Formula  Space group  Theory  Result
Sc3TaN4  Cmmm  r²SCAN  unit cell volume (Z = 2) 176.3 Å³; volume per atom 11.02 Å³
MgBeZn2S4  R3m  HSE  unit cell volume (hexagonal axes) 460.3 Å³; number of formula units Z 3; volume per atom 19.18 Å³
PbZn11W12O48  C2  r2SCANh  unit cell volume (144 atoms) 1611 Å³; volume per atom 11.19 Å³
NiAs-type AlP  P63/mmc  r²SCAN  unit cell volume (Z = 2) 63.95 Å³
L12 Pt3Ti  Pm-3m  PET-MAD-S 1.6 (machine-learned potential)  unit cell volume (4 atoms) 60.15 Å³
KNp3O9  P1  r2SCAN+U  unit cell volume 232.8 Å³; number of atoms in the cell 13
SrCuScS3  Cmcm  r²SCAN  unit cell volume (Z = 4) 481.4 Å³
NiAuAgSn2  P3m1  PET-OMat-S (machine-learned potential)  unit cell volume (5 atoms) 99.42 Å³
C10H20ClNO3  Cc  r2SCAN+rVV10  unit cell volume (Z = 4) 1119 Å³; volume per atom 7.990 Å³
Ca4Ag4Ga  I4/mmm  GGA-PBEsol  unit cell volume 456.8 Å³; number of atoms in the cell 18; volume per atom 25.38 Å³
tetragonal SrHfO3  I4/mcm  GGA-PBEsol  unit cell volume 270.1 Å³; number of formula units Z 4
CuAl3  P-3m1  PET-OMAD-S (machine-learned potential)  unit cell volume (Z = 1) 58.97 Å³
BiNbO4  Cmc21  GGA-PBEsol  unit cell volume (24 atoms) 329.4 Å³
In2GeSiO7  Cm  MACE-MPA-0+D3(BJ) (machine-learned potential)  unit cell volume (Z = 2) 279.6 Å³; volume per atom 12.71 Å³
RbNbB2O6  Cmc21  r²SCAN  unit cell volume (Z = 4) 614.0 Å³
rocksalt LaSe  Fm-3m  r2SCAN+rVV10  unit cell volume 224.8 Å³; number of atoms in the cell 8